Ti7MnGe4 (C2/m)
functional: r2SCAN meta-GGA
volume of the conventional unit cell: 371.8 Å³
number of atoms in the cell: 24

silver bismuth tetraiodide (Imma, #74)
functional: PET-OMAD-S+D3(BJ) (machine-learned potential)
volume of the conventional unit cell: 803.0 Å³
number of atoms in the cell: 24
volume per atom: 33.46 Å³

Mo$_4$Nb$_3$Ta (Pmmm, #47)
functional: PET-OMat-S (machine-learned potential)
volume of the conventional unit cell: 135.3 Å³
number of formula units Z: 1

B3 beryllium sulfide
functional: MS-PBEl
volume of the conventional unit cell (8 atoms): 116.7 Å³

CdCl$_6$RhTl (P312, #149)
functional: SCAN+rVV10
volume of the conventional unit cell (Z = 1): 247.5 Å³
volume per atom: 27.50 Å³

NbRu$_3$ (P6$_3$/mmc, #194)
functional: PET-OMAD-S (machine-learned potential)
volume of the conventional unit cell: 114.0 Å³
number of formula units Z: 2
volume per atom: 14.25 Å³

PtS$_4$Se$_2$Zr$_2$ (C2/m, #12)
functional: HSE06+D3(BJ)
volume of the conventional unit cell (18 atoms): 377.1 Å³

Cl$_6$Cs$_3$Rb$_2$Tl (C2/m, #12)
functional: r2SCAN+rVV10
volume of the conventional unit cell (Z = 2): 901.0 Å³

Fe6GeSi (P4/mmm)
functional: DFT (PBE)
volume of the conventional unit cell: 93.65 Å³
number of formula units Z: 1

Nb$_3$O$_8$Ta (Cmmm, #65)
functional: r2SCAN meta-GGA
volume of the conventional unit cell: 283.4 Å³
number of atoms in the cell: 24

Lu$_3$O$_{12}$Sb$_5$ (I$\bar{4}$3m, #217)
functional: r2SCAN meta-GGA
volume of the conventional unit cell (Z = 4): 1214 Å³

B$_3$MoTa (Cmcm, #63)
functional: r2SCAN meta-GGA
volume of the conventional unit cell (20 atoms): 192.2 Å³
volume per atom: 9.610 Å³

Sn2SiGeO8 (Immm)
functional: rigid-ion Morse (force field)
volume of the conventional unit cell: 248.7 Å³
number of formula units Z: 2

Al$_3$N$_2$Sb (P3m1, #156)
functional: DFT (PBE)
volume of the conventional unit cell (Z = 1): 94.35 Å³

Li$_2$SbTe$_4$Y (P2/m, #10)
functional: DFT (PBEsol)
volume of the conventional unit cell (8 atoms): 219.9 Å³

NSc$_2$ (I4$_1$/amd, #141)
functional: DFT (PBEsol)
volume of the conventional unit cell (12 atoms): 186.4 Å³
volume per atom: 15.53 Å³